Simulation summary

At the r²SCAN+rVV10 level, BiGa3Te6 in R3m shows a volumetric mass density of 6.850 g/cm^3, a nearest-neighbor distance averaged over all atoms of 2.844 angstrom, a length of lattice vector a of 4.106 angstrom, a c lattice constant of 58.96 angstrom and an average Ga-site bond length (6 nearest neighbors) of 2.868 angstrom.

According to GGA-PBEsol, Sr7Mg16CdP16 in P-3m1 has a volumetric mass density of 2.98 g/cm^3 and an energy above the convex hull of competing phases of 22 meV per atom.

At the r²SCAN+rVV10 level, wurtzite BeTe in P6_3mc, #186 (spin-unpolarized) shows a volumetric mass density of 5.06 g/cm^3 and a cohesive energy Ec of 3.65 eV per atom. When BeTe (F-43m) is measured, the cohesive energy is 661 kJ/mol (heats of formation). When BeTe (zincblende, F-43m) is measured, the density is 5.09 g/cm³ (calculated (X-ray) density).

At the r²SCAN level, AlNOZn in P4_2/m, #84 shows a volumetric mass density of 4.40 g/cm^3, an energy above the convex hull of competing phases of 49 meV per atom and a cohesive energy Ec of 4.82 eV per atom.